Cu3Ag2Pt (space group P-6m2)
functional: hybrid DFT (HSE06)
mean atomic volume: 14.6 A^3/atom

Ca2Mg3Au9 (space group C222)
functional: DFT (r2SCAN)
wavelength of the reflectance dip: 650 nm
reflectance at the dip minimum: 66 %

Zr3GeO8 (space group I-42m)
functional: DFT (r2SCAN)
hull distance: 2 meV/atom
cohesive energy of the solid: 6.91 eV per atom
density ρ: 5.97 g/cm³

Co4Nb4Si7(100) (space group I4/mmm), terminated by 2 Si over Si
functional: DFT (r2SCAN)
directionally averaged tensile surface stress: 3.3 N/m

TaRbS2(0001) (space group P63/mmc)
functional: DFT (r2SCAN)
work function: 2.11 eV

AgScSe2(10-10) (space group P-3m1), slab thickness = 13.4 Å
functional: LAK
remark: doubtful: it includes the strain energy of another functional's geometry
surface energy σ: 0.54 J/m^2

Hf2Pd9Cu (space group P4/mmm)
functional: DFT (r2SCAN)
real part of the relative permittivity at 633 nm: 19
imaginary part of the dielectric function at 633 nm: 26

CuS2 (space group Pnnm)
functional: DFT (r2SCAN)
ρ(300 K): 21.0 μΩ·cm

hexagonal MnK2F6
functional: r2SCAN+U
mean atomic volume: 14.3 A^3/atom

BaNd2MnSeS4 (space group I4/mcm)
functional: hybrid DFT (HSE06)
remark: 4f levels left out
theoretical smallest direct gap: 1.83 eV

Ga3CoY3Ge2 (space group P-62m)
functional: DFT (r2SCAN)
partial DOS of Y 4d states at E_F per eV and Y atom: 0.38
partial DOS of Co 3d states at E_F per eV and Co atom: 0.54
partial DOS of Ga 4s states at E_F per eV and Ga atom: 0.028
partial DOS of Ga 4p states at E_F per eV and Ga atom: 0.13
partial DOS of Ge 4s states at E_F per eV and Ge atom: 0.019
partial DOS of Ge 4p states at E_F per eV and Ge atom: 0.087

ordered Mg0.8Hg0.2S (space group I-4), gap: HSE06
functional: the Bethe-Salpeter equation (on r2SCAN's bands)
lowest singlet exciton binding energy from the Bethe–Salpeter equation: 0.254 eV
first bright exciton energy above S_1: 0.000 meV
energy difference ΔE between the first non-dark singlet state and the lowest singlet state: 0.000 meV
total oscillator strength f_tot of the first bright exciton: 1.87 per nm³
oscillator strength of the first bright exciton along its strongest polarization direction: 2.8 per nm³
energy of the lowest singlet exciton relative to the lowest triplet: 350.6 meV